H4P3O3Cl7 [#1] by r2SCAN+rVV10 -> cell volume V 339.0 Å³, number of formula units Z 1
BeTiAs [#129] by DFT (r2SCAN) -> cell volume V 81.42 Å³, number of formula units Z 2
CsLuF4 [Cmcm] by DFT (r2SCAN) -> volume of the unit cell (Z = 4) 510.5 Å³
FePdSrAs2 [#22] by DFT (PBEsol) -> conventional cell volume 384.4 Å³, number of formula units Z 4